Computed values

Crystal; Functional; Remark; Clamped-ion inverse interface capacitance [m²/F]; Added EOT (electronic response only) [Å]
tetragonal MgF2(100)/body-centered cubic Ta(100) stack; r2SCAN+rVV10; "an idealized interface; this method failed its lab check"; -1.7; -0.6
tetragonal Zr3GeO8(001)/tetragonal WSi2(001) stack; r2SCAN+rVV10; "an idealized interface; this method failed its lab check"; -0.2; -0.1